Calculated properties

1. AgCuO2 (space group C2/m): r2SCAN+rVV10 unit cell volume (Z = 2) 92.80 Å³, volume per atom 11.60 Å³
2. Sn2NO (space group R-3m): DFT (PBEsol) unit cell volume (hexagonal axes) 180.5 Å³, number of atoms in the cell 12